Calculated properties

Ga₂Rh₄NiSc (P4/mmm, tetragonal)
functional: r2SCAN
electron occupation of the 4s subshell per gallium atom: 1.2
gallium 4s band centre (filled states only, Fermi level at zero): -7.29 eV
electron occupation of the 4p subshell per gallium atom: 2.2
gallium 4p band centre (filled states only, Fermi level at zero): -3.78 eV

Al2AsP (I-42d)
functional: r2SCAN
ΔE_hull: 3 meV atom⁻¹
E_coh per atom: 4.04 eV per atom
mass density: 3.06 g cm⁻³

Ta₃CrCa₃N₈ (R-3m, rhombohedral)
functional: r2SCAN + spin-orbit coupling
MAE/V: 0.022 MJ/m³
magnetocrystalline anisotropy energy: 0.026 meV per magnetic atom

strontium yttrate (Cmcm, orthorhombic), absolute temperature 600 K
functional: r2SCAN
frequency at which the normalised accumulated lattice thermal conductivity reaches 50%: 80 cm-1
frequency at which the normalised accumulated lattice thermal conductivity reaches 90%: 211 cm-1

Amm2 La4O4Se3(100) on P63/mmc SrAgP(10-10)
functional: r2SCAN+rVV10 with HSE06 band edges
valence band step from SrAgP to La₄O₄Se₃: -1.33 eV
conduction band step from SrAgP to La₄O₄Se₃: -0.05 eV

PtRuTi (Amm2, orthorhombic), 99Ru Mössbauer spectrum
functional: r2SCAN
average isomer shift relative to Ru metal: -0.14 mm/s

Ba2CaGa2As4 (C2/m), at 300 K
functional: r2SCAN+rVV10
lattice thermal conductivity along the a axis within a single 100 nm grain: 1.1 W/m·K
b-axis κph within one 100 nm crystallite: 2.3 W/m·K
intragrain lattice thermal conductivity along c for a grain size of 100 nm: 0.99 W/m·K

magnesium difluoride (Imma, orthorhombic)
functional: r2SCAN shifted to the HSE06 gap
optical absorption edge at 1 μm⁻¹ (direct transitions only): 8.72 eV
calculated absorption onset relative to the band gap: 0.12 eV
optical absorption edge at 10 μm⁻¹ (direct transitions only): 9.68 eV
linear absorption coefficient (direct transitions, 589 nm): 0.00 per μm
η_max of an ideal 0.5 μm thick solar cell (direct transitions only): 0.0 %

barium hexafluoroarsenate (P1, triclinic)
functional: r2SCAN
refractive index with the optical electric field at polar angle 42° from the z-axis and azimuthal angle 174° from the x-axis: 1.423
refractive index with the optical electric field at polar angle 48° from the z-axis and azimuthal angle 6° from the x-axis: 1.429
refractive index with the optical electric field at polar angle 84° from the z-axis and azimuthal angle −89° from the x-axis: 1.436

PdIrLaSb₂ (Cmme, orthorhombic)
functional: r2SCAN
remark: doubtful: the k-mesh, or the interpolation on it, may be too coarse
D(E) averaged from about 0.4 eV below to about 0.4 eV above EF: 0.398 states/eV per atom

Ho₂ZnS₂O₁₄Te₂ (P-1, triclinic)
functional: r2SCAN
elastic stiffness constant C11: 116 GPa
elastic stiffness constant C12: 23.6 GPa
elastic stiffness constant C13: 39.8 GPa
elastic stiffness constant C22: 110 GPa
elastic stiffness constant C23: 37.4 GPa
elastic stiffness constant C33: 83.7 GPa

Bi₄Zn₂SrBa (I4mm, tetragonal)
functional: r2SCAN+rVV10
formation enthalpy: -0.58 eV per atom

NaSi₂O₄(OH)·H₂O (Fdd2, orthorhombic)
functional: r2SCAN
peak center of the strongest Raman line: 2524 cm-1
% of total integrated Raman intensity in the dominant peak: 17
scattering efficiency of the strongest Raman line: 25 ×10⁻⁹ per cm per sr
Raman scattering efficiency dS/dΩ summed over all modes: 150 ×10⁻⁹ per cm per sr
average electronic contribution to the dielectric constant: 2.29

In₄Pd₂La (Pnma, orthorhombic)
functional: r2SCAN
resistivity–mean free path product along the worst axis: 46.7 ×10⁻¹⁶ Ω m²

CsZn2TlSb2 (P-3m1)
functional: r2SCAN+rVV10 shifted to the HSE06 gap
ordinary refractive index at 589 nm: 5.56
refractive index at 589 nm for light polarized along c: 3.88

PtNb₂Zr₂ (I4/mmm, tetragonal)
functional: r2SCAN
Fermi-level density of states g(EF) in the presence of SOC: 0.89 per eV per atom
cohesive energy with SOC: 6.28 eV per atom